According to DFT-PBEsol, Zn5Y [P6/mmm, no. 191] has a unit cell volume of 96.65 Å³ and a number of formula units Z of 1. According to DFT-r2SCAN, AgAlTi2O6 [R-3] has a unit cell volume (hexagonal axes) of 657.6 Å³, a number of atoms in the cell of 60 and a volume per atom of 10.96 Å³. According to DFT-r2SCAN, kononovite (NaMgSO4F) has a unit cell volume of 365.1 Å³ and a number of formula units Z of 4. According to PET-OMAD-S (machine-learned potential), LaSO [Cmce] has a unit cell volume (Z = 8) of 460.8 Å³ and a volume per atom of 19.20 Å³. At the DFT-PBEsol level, Zn3Cd3MgS7 [R3m, no. 160] shows a unit cell volume (hexagonal axes, 42 atoms) of 922.4 Å³. At the BEEF-vdW level, BaAu2SnS2Se2 [C2] shows a unit cell volume (Z = 2) of 478.6 Å³ and a volume per atom of 29.92 Å³. According to DFT-HSE06, TiB3N4 [Pm, no. 6] has a unit cell volume of 61.41 Å³ and a number of atoms in the cell of 8. At the PET-MAD-S 1.6 (machine-learned potential) level, SnO2 (tin dioxide) [P3221, no. 154] shows a unit cell volume of 150.9 Å³ and a number of atoms in the cell of 9. According to PET-OMat-S (machine-learned potential), BaFe2P2 [I4/mmm] has a unit cell volume of 181.0 Å³ and a number of atoms in the cell of 10. At the DFT-PBE level, Sn2CdCaLi4 [R-3m, no. 166] shows a unit cell volume (hexagonal axes, 24 atoms) of 493.2 Å³. At the r²SCAN+rVV10 level, MgCdSe2 [Pmn21] shows a unit cell volume (8 atoms) of 217.4 Å³. According to r²SCAN+rVV10, Cs4Fe2O3Se2 [P-3m1] has a unit cell volume of 306.2 Å³, a number of formula units Z of 1 and a volume per atom of 27.84 Å³. At the DFT-r2SCAN level, alpha-quartz germanium dioxide shows a unit cell volume (9 atoms) of 122.3 Å³. According to r²SCAN+rVV10, CsBC2N4 [I-42d] has a unit cell volume of 566.1 Å³ and a number of atoms in the cell of 32. According to revPBE0, Sn5SeTe4 [C2/m, no. 12] has a unit cell volume of 634.0 Å³ and a number of formula units Z of 2. According to DFT-PBEsol, ScVO3 [P63/mmc, no. 194] has a unit cell volume of 114.3 Å³, a number of formula units Z of 2 and a volume per atom of 11.43 Å³. According to HSE06+D3(BJ), C4H9P7 [P21/m, no. 11] has a unit cell volume (40 atoms) of 528.7 Å³ and a volume per atom of 13.22 Å³. According to DFT-r2SCAN, Pd7IrSb8 [P-3m1, no. 164] has a unit cell volume (Z = 1) of 327.7 Å³. At the PET-MAD-S 1.6 (machine-learned potential) level, trirutile magnesium tantalate shows a unit cell volume of 204.6 Å³ and a number of formula units Z of 2. At the r²SCAN+D3(BJ) level, Os2SrO6 [P-31m, no. 162] shows a unit cell volume (9 atoms) of 123.5 Å³. According to DFT-PBEsol, SnPbAgNaCl6 [R3, no. 146] has a unit cell volume (hexagonal axes) of 818.1 Å³ and a number of atoms in the cell of 30. According to MACE-MPA-0 (machine-learned potential), GeSnO4 [Cmmm] has a unit cell volume of 133.5 Å³ and a number of atoms in the cell of 12. According to PET-MAD-S 1.6 (machine-learned potential), GaCuSTe [Aem2, no. 39] has a unit cell volume of 731.7 Å³ and a number of atoms in the cell of 32. According to PET-OMat-S (machine-learned potential), Ge5Si3C6 [Cm] has a unit cell volume of 364.7 Å³ and a number of formula units Z of 2.